HSE06 run on InGaZnO₄ (IGZO) (space group P2/m, no. 10), N_O-W_In, alloy with ordered site occupancy (remark: N_O–W_In(+7) has rearranged away from the named sites; N_O–W_In(+7) may not be converged) finished: metastable (+6/+7) CTL above the VBM = 0.72 eV, metastable (+6/+7) CTL below the CBM = 2.26 eV
HSE06 run on α-gallium nitride, S_N-Hᵢ finished: metastable (+1/+2) CTL above the VBM = 2.96 eV, metastable (+1/+2) CTL below the CBM = 0.24 eV, metastable (0/+1) CTL above the VBM = 1.40 eV, metastable (0/+1) CTL below the CBM = 1.80 eV